Cr1 O6 Pr1 Te1 in P-31c | r²SCAN+U | magnitude of the Cr spin magnetic moment with spin-orbit coupling, excluding 4f moments: 2.43 μB